First-principles data

With r2SCAN, we obtain for NbO5Sc2 (Pbcn, no. 60) a magnetic moment per atom of 0.00 Bohr magnetons per atom.
With r2SCAN, we obtain for Cr3CsSe8V2 (C2/m, no. 12) a magnetic moment per atom of 0.00 Bohr magnetons per atom.